First-principles data

α-tin by BEEF-vdW => unit-cell volume (8 atoms) 303.2 Å³
Co₄Pd (Immm) by DFT-PBE => unit cell volume 119.0 Å³, number of atoms in the cell 10
Bi3SbS4Br4 (P1) by HSE06+D3(BJ) => cell volume V 314.0 Å³, number of atoms in the cell 12, volume per atom 26.17 Å³
TaGe (F-43m) by DFT (LDA) => conventional cell volume (Z = 4) 188.5 Å³, volume per atom 23.56 Å³
BiHfInSe (Cmm2) by r2SCAN+rVV10 => volume of the conventional unit cell 3973 Å³, number of atoms in the cell 160
Be₂LiNaP₂ (P3̄m1) by MACE-MPA-0 (machine-learned potential) => volume of the unit cell 93.33 Å³, number of formula units Z 1
AlIn₂P₃ (P3m1) by PET-MAD-S 1.6+D3(BJ) (machine-learned potential) => cell volume V 141.5 Å³, number of formula units Z 1
In₂S₂Te₂Y (Cm) by DFT-HSE06 => cell volume 403.3 Å³, number of atoms in the cell 14, volume per atom 28.80 Å³
strontium germanate (P1̄) by DFT-r2SCAN => conventional cell volume 904.2 Å³, number of formula units Z 12
Zr3S (P6322) by SevenNet-0 (machine-learned potential) (remark: doubtful: it relaxed to a cell whose proportions differ from the given one's by over 8%) => volume of the conventional unit cell (8 atoms) 176.1 Å³, volume per atom 22.01 Å³
NbS₈SnTi₂ (P1̄) by PBE+D3(BJ) => volume of the unit cell 235.8 Å³, number of atoms in the cell 12, volume per atom 19.65 Å³
Br₁₂Mg₇S (R3̄) by r2SCAN+rVV10 => unit cell volume (hexagonal axes) 1519 Å³, number of atoms in the cell 60